Compound & Space group & Method & Result \\
\hline
YGa2AlN4 & No. 119 & DFT (PBEsol) & unit-cell volume (16 atoms) 171.6 Å³; volume per atom 10.72 Å³ \\
NiAu2O4 & No. 88 & PET-OMAD-S (machine-learned potential) & unit-cell volume 324.5 Å³; number of formula units Z 4 \\